According to r2SCAN+rVV10, Tl2GeS3 (P-1) has a valence-band separation Ev1 − Ev2 of 0.01 eV.
At the PBEsol+DMFT at 600 K with a fixed double counting, paramagnetic level, the manganese nitride Mn6N (C2/m) shows a DMFT bandgap Eg in the PM phase of 0.0 eV, a largest DMFT instantaneous on-site magnetic moment (z component) of 3.65 Bohr magnetons and a DMFT local moment m_loc on long timescales of 3.46 Bohr magnetons.
According to HSE06, Ge incorporated on the Si sublattice (Ge_Si) in beta-Si3N4 (P63/m) has a metastable (1-/0) thermodynamic transition level above the valence band edge of 5.65 eV, a metastable (1-/0) thermodynamic transition level below the conduction band edge of 0.13 eV, a metastable (2-/1-) thermodynamic transition level above the valence band edge of 3.84 eV and a metastable (2-/1-) thermodynamic transition level below the conduction band edge of 1.94 eV.
At the HSE06 with spin–orbit coupling level, Ag2CuPTe4 (I-4) shows a thermopower S (undoped, a direction, 300 K) of 77 μV/K, a thermopower S (undoped, a direction, 600 K) of 12 μV/K, a thermopower S (undoped, a direction, 900 K) of 13 μV/K, an undoped thermopower at 300 K with ∇T along c of 346 μV/K, an undoped thermopower at 600 K with ∇T along c of 138 μV/K and an undoped thermopower at 900 K with ∇T along c of 139 μV/K.
According to r2SCAN+rVV10, Sb(0001)/SrO-terminated cubic perovskite-structured SrTiO3(001) (remark: this method failed a lab check: a work of adhesion's change between two substrates) has a W_sep of 0.36 J m-2 and a work of adhesion (capped at twice the metal surface energy) of 0.36 J m-2.
According to SevenNet-l3i5 (machine-learned potential), ZnSnO3 (R32) has a B0 of 151 GPa.
At the r2SCAN+rVV10 level, the (0 1 0) surface of iron germanide Fe7Ge (C2/m) shows an E_surf of 2.59 J m-2.
According to r²SCAN, intermetallic MgZrCoIr (F-43m) has a magnetization M of 0.00 μB per atom.
According to HISS, the hafnium zirconium ruthenium nitride Hf2ZrRuN4 (P4mm) has an electronic DOS in a window of about ±0.2 eV centered on the Fermi energy of 0.239 states/eV per atom.
At the r²SCAN level, the copper manganese vanadium sulfide CuMnVS4 (Imma) shows a u_rms(V) along a at 298 K of 0.102 Å, an rms displacement of V along the b axis at 298 K of 0.087 Å, a root mean square atomic displacement (V, ∥ c, 298 K) of 0.082 Å, a u_rms(S) along a at 298 K of 0.082 Å, an rms displacement of S along the b axis at 298 K of 0.083 Å and a root mean square atomic displacement (S, ∥ c, 298 K) of 0.084 Å.
According to r2SCAN+rVV10, the (0 1 0) surface of rubidium silver telluride RbAg3Te2 (C2/m) (top layer RbAg3Te2, then RbAg3Te2) has an outward relaxation of surface Rb atoms relative to the slab center of 0.03 Å.
At the HSE06 level, the sodium iron aluminum oxide Na4FeAl3O8 (P1) shows a maximum absolute site-projected moment within Fe spheres of 3.82 Bohr magnetons and a maximum absolute site-projected moment within O spheres of 0.16 Bohr magnetons.